{"compound": "amorphous Si75Ta16La9 oxide", "method": "a learned potential", "density ρ [g/cm³]": 3.341, "number density of atoms [atoms/nm³]": 64.221, "mean cation coordination number": 4.386}